{"compound": "TaCo2Cu", "space_group": "P4/mmm", "method": "DFT-r2SCAN", "lightness (L*)": 82, "a* value": 1, "CIELAB b*": -1, "C*ab": 1}
{"compound": "Ba3ScZn4", "space_group": "P4/mmm", "method": "DFT-r2SCAN", "lightness (L*)": 79, "a* value": -3, "CIELAB b*": 3, "C*ab": 5}
{"compound": "monoclinic Pd2LaCa2", "space_group": "P21/m, No. 11", "method": "DFT-r2SCAN", "lightness (L*)": 75, "a* value": 0.00, "CIELAB b*": 10, "C*ab": 10}
{"compound": "C14 Be2Re", "method": "DFT-r2SCAN", "lightness (L*)": 82, "a* value": -2, "CIELAB b*": 7, "C*ab": 7}
{"compound": "hexagonal Al3PdRhNiHf3", "space_group": "P-6, No. 174", "method": "DFT-r2SCAN", "lightness (L*)": 79, "a* value": -2, "CIELAB b*": 1, "C*ab": 2}
{"compound": "Sn", "space_group": "P6/mmm", "method": "DFT-r2SCAN", "lightness (L*)": 94, "a* value": -2, "CIELAB b*": -2, "C*ab": 2}
{"compound": "PtAsBr", "space_group": "P42/mmc", "method": "r2SCAN+rVV10", "lightness (L*)": 74, "a* value": 0.00, "CIELAB b*": 1, "C*ab": 1}
{"compound": "WCo3Ni4", "space_group": "I4/mmm", "method": "DFT-r2SCAN", "lightness (L*)": 85, "a* value": 1, "CIELAB b*": 1, "C*ab": 2}
{"compound": "NiCuIn4", "space_group": "I4/mcm", "method": "DFT-r2SCAN", "lightness (L*)": 85, "a* value": 4, "CIELAB b*": -1, "C*ab": 4}
{"compound": "tetragonal Ga4Ir3RhY2", "space_group": "P-4m2, No. 115", "method": "DFT-r2SCAN", "lightness (L*)": 79, "a* value": 2, "CIELAB b*": -1, "C*ab": 2}
{"compound": "orthorhombic PtPd2HgO6", "space_group": "Cmmm, No. 65", "method": "DFT-r2SCAN", "lightness (L*)": 74, "a* value": -3, "CIELAB b*": 7, "C*ab": 7}
{"compound": "tetragonal In5Pt", "space_group": "I4/mcm, No. 140", "method": "DFT-r2SCAN", "lightness (L*)": 89, "a* value": 0.00, "CIELAB b*": 2, "C*ab": 2}